DFT results

According to r²SCAN, Nb$_3$Mn$_2$Ge (I4$_1$/amd) has a site magnetic moment (max.) of 2.75 μ_B, a magnetic polarization J of 0.00 T, a magnitude of the spin polarization at the Fermi level of 0.00 % and an energy change from FM to the most stable non-FM ordering of -30 meV per magnetic atom.
According to r²SCAN+rVV10, Pd$_2$Bi$_5$ (C2/c) has a DOS at the Fermi level of 0.45 per eV per atom.
According to MACE-MPA-0 (machine-learned potential), K$_2$Na$_2$MgZn$_3$P$_4$ (Fmm2) (+3% [100] uniaxial strain, lateral dimensions fixed) (remark: without LO-TO splitting) has a top zone-centre optical mode of 304 cm-1.
At the r²SCAN+rVV10 level, the CaMg$_2$Sb$_2$ (0001)/TiO$_2$ (101) (P4$_2$/mnm) interface, lattice match 3 shows an interfacial work of separation of 0.944 J/m^2, a shortest interatomic distance across the interface of 2.00 Å and an interface dipole of -0.597 eV.
At the r²SCAN+rVV10 level, Ag$_2$HgGeTe$_4$ (I$\bar{4}$) shows a bulk modulus divided by modulus of rigidity of 3.42, a P-wave velocity V$_P$ of 3.14 km s⁻¹, a shear wave velocity of 1.44 km s⁻¹, an average sound velocity of 1.62 km s⁻¹, a Debye temperature θ$_D$ of 152 K and a κ$_{min}$ of 0.33 W/mK.
According to HSE06, a random alloy of Ge0.75Sn0.25S (Pnma) has an energy gap to the conduction band edge at the Γ point of 1.73 eV, an energy of the lowest conduction band near the k-point (0, 0.48, 0.09) above the valence-band top of 1.81 eV and an energy of the lowest conduction band near the k-point (0, 0.38, 0.22) above the valence-band top of 1.81 eV.
At the r²SCAN with HSE06 band edges level, O vacancy in TaO(PO4) (Pnma) (site 4a at 0 0 0, in the growth that favours it most) (remark: further charges may be stable; By its imaginary polar vibration the perfect crystal would distort at 0 K, and these numbers are for the undistorted form) shows an E$_{form}$ (E$_F$ at midgap) of 0.08 eV.
At the r²SCAN+rVV10 level, a self-trapped electron in Sn2TeSe6 (C2/m) (remark: no self-trapped carrier was found) shows a self-trapping energy E$_{ST}$ of 0.00 eV.
At the r²SCAN shifted to the HSE06 gap level, gadolinium orthogallate (R$\bar{3}$c) shows a n(E ⊥ c) at 589 nm of 2.08 and a n (E ∥ c, λ = 589 nm) of 2.01.
At the HSE06 level, Na$_3$LiTeO$_5$ (P$\bar{1}$) shows a computed E$_{gap}$ of 4.30 eV.
According to PET-OMat-S (machine-learned potential), Si$_3$GeSn$_2$ (Imm2) has a mean atomic volume of 25.8 Å³ per atom.
At the r²SCAN level, BaAg$_2$As$_2$ (I4/mmm) shows a computed E$_{gap}$ of 0.00 eV.
At the r²SCAN level, Lu2Ti2O5Se2 (I4/mmm) shows a mean Bader basin volume V$_{Bader}$ of Lu of 12.7 Å3, a mean Bader basin volume V$_{Bader}$ of Ti of 7.3 Å3, a mean Bader basin volume V$_{Bader}$ of O of 14.4 Å3 and a mean Bader basin volume V$_{Bader}$ of Se of 27.8 Å3.
According to r²SCAN+rVV10, RbCu2HfCl8 (P-1) has an energy above the ground-state hull of 40 meV/atom, an E$_{coh}$ per atom of 3.80 eV per atom, a crystal density of 3.55 g/cc and a ΔE$_f$ with SOC of -1.608 eV per atom.
According to r²SCAN, Na$_2$Au$_2$Ba$_2$Te$_3$Se (P1) has a mean atomic volume of 34.5 Å³ per atom.
At the r²SCAN level, the (111) surface of TaBe2 (Fd-3m) shows a meta-GGA (r2SCAN) adsorption energy for *H of -1.01 eV, a r2SCAN E$_{ad}$(OH) of -1.854 eV and an atomic hydrogen adsorption energy minus OH adsorption energy from the r²SCAN meta-GGA of 0.84 eV.
At the r²SCAN level, In3Al4P4As3 (R3m) shows a mean atomic volume of 23.7 Å³ per atom.
At the r²SCAN level, Ti2Fe2Ir2SnAl (P-4m2) (-3% uniaxial strain along [110]) shows a mean atomic volume of 14.0 Å³ per atom.
At the r²SCAN+rVV10 level, BaAs$_3$ (P2$_1$/c) shows a 5p orbital population per Ba atom (occupied states) of 6.0, an occupied Ba 5p band center relative to the valence band maximum of -13.49 eV, a 4s orbital population per As atom (occupied states) of 1.7, an occupied As 4s band center relative to the valence band maximum of -10.49 eV, a 4p orbital population per As atom (occupied states) of 3.7 and an occupied As 4p band center relative to the valence band maximum of -2.78 eV.
According to HSE06, the (100) tungsten trioxide surface (P$\bar{4}$2$_1$m) (outermost layer half a layer of O, subsurface half a layer of O and W, from the bulk band edges) has a surface ionisation energy of 8.60 eV.
According to r²SCAN, La$_2$RhZn$_3$ (Pmm2) has a computed E$_{gap}$ of 0.00 eV.
At the r²SCAN level, the (11$\bar{2}$0) HfNb$_2$WN$_4$ surface (P$\bar{6}$m2) (d$_{slab}$ = 4.5 Å) shows a work function φ of 3.85 eV.
At the r²SCAN and r²SCAN+rVV10 level, BaIn2Te4 (P4/nbm) shows a maximum polar LO phonon wavenumber of 195 cm-1.
According to r²SCAN, black dioptase (CuSiO3) (R-3) (at 600 K) has a 3rd-order/2nd-order force ratio in percent for thermal displacements with classical statistics of 20, a 100 × τ$_{4ph}$⁻¹/τ$_{total}$⁻¹ for heat-carrying modes of 25 and a percentage of lattice thermal conductivity from wave-like tunnelling of 19.
According to r²SCAN+rVV10, BiMo2O7(O3) (P21/m) has a conduction-band effective mass of 18.00 m_0.
At the r²SCAN+rVV10 level, Rb$_2$TaSCl$_5$ (I4mm) shows an effective mass of conduction electrons within the a–b plane of 1.2 m_0.
According to r²SCAN+rVV10, Cs$_4$CeAc$_3$Se$_8$ (R$\bar{3}$m) has a 5f orbital population per Ac atom (occupied states) of 0.4, an occupied Ac 5f band center relative to the valence band maximum of -2.15 eV, a 4p orbital population per Se atom (occupied states) of 4.8 and an occupied Se 4p band center relative to the valence band maximum of -2.34 eV.
At the r²SCAN+rVV10 level, Ga$_3$AlSe$_4$ (P6$_3$mc) (T/K = 300) shows a 3rd-order/2nd-order force ratio in percent for thermal displacements with classical statistics of 17, a 100 × τ$_{4ph}$⁻¹/τ$_{total}$⁻¹ for heat-carrying modes of 9 and a percentage of lattice thermal conductivity from wave-like tunnelling of 0.00.
At the r²SCAN+rVV10 level, C8H7EuO9S (P-1) shows an E$_{exf}$ of 17.4 meV Å⁻², an E$_{exfoliation}$ of 21 meV/atom, an exfoliation energy without layer relaxation of 26.4 meV Å⁻² and an ionization potential of the 2D sheet of 7.00 eV.
At the r²SCAN level, BiRhTe (Pmn2$_1$) shows an elastic tensor component C$_{44}$ of 76.1 GPa, an elastic tensor component C$_{55}$ of 41.0 GPa and an elastic tensor component C$_{66}$ of 59.6 GPa.
At the r²SCAN+U and HSE06 level, SrFeSbO5 (C2/c) shows a static dielectric constant of 11.3.
At the HSE06 + spin-orbit coupling level, conduction-band electrons in Ba$_4$Ti$_3$O$_{10}$ (I4/mmm) shows a Seebeck coefficient (1e+18 cm⁻³ doping, 600 K) of -597 uV/K, a Seebeck coefficient (1e+19 cm⁻³ doping, 600 K) of -399 uV/K, a Seebeck coefficient (1e+20 cm⁻³ doping, 600 K) of -204 uV/K and a Seebeck coefficient (1e+21 cm⁻³ doping, 600 K) of -57 uV/K.